Calculated properties

When Tl2Nb6VCl18 (R-3) is calculated with r2SCAN+U, the isochoric molar heat capacity at 50 K is 176 J/(mol K), the isochoric molar heat capacity at 100 K is 386 J/(mol K), the isochoric molar heat capacity at 200 K is 567 J/(mol K), the isochoric molar heat capacity at 298 K is 621 J/(mol K), the isochoric molar heat capacity at 600 K is 659 J/(mol K) and the isochoric molar heat capacity at 1000 K is 670 J/(mol K).